| compound | space group | method | result | experiment |
|---|---|---|---|---|
| CaNp4O12 | C2/m | r²SCAN | energy above hull 66 meV/atom; cohesive energy 6.30 eV/atom; density 7.09 g/cm³; formation energy with spin-orbit coupling -3.193 eV/atom | - |
| rhombohedral Li2CaMg2Si2 | #166 | r²SCAN | energy above hull 15 meV/atom; cohesive energy 2.93 eV/atom; density 1.90 g/cm³ | - |
| rhombohedral Ba3Mo2O6N2 | #166 | r²SCAN | energy above hull 9 meV/atom; cohesive energy 5.74 eV/atom; density 5.45 g/cm³ | - |
| rhombohedral Al4C3 | #166 | r²SCAN | energy above hull 0.0 meV/atom; cohesive energy 5.54 eV/atom; density 2.98 g/cm³ | density 2.95 g/cm³ (D71) |
| olivine Mn2GeS4 | - | r²SCAN | energy above hull 0.0 meV/atom; cohesive energy 3.98 eV/atom; density 3.64 g/cm³ | density 3.59 g/cm³ (olivine, X-ray density) |
| rhombohedral KNiPO4 | #148 | r²SCAN+U | energy above hull 0.0 meV/atom; density 3.38 g/cm³ | - |
| C14H14N2O4 | P-1 | r²SCAN+rVV10 | energy above hull 174 meV/atom; cohesive energy 5.05 eV/atom; density 1.55 g/cm³ | - |
| tetragonal Rb3Tl2Cl3F2 | #139 | r²SCAN+rVV10 | energy above hull 82 meV/atom; cohesive energy 3.33 eV/atom; density 4.04 g/cm³; formation energy with spin-orbit coupling -2.007 eV/atom | - |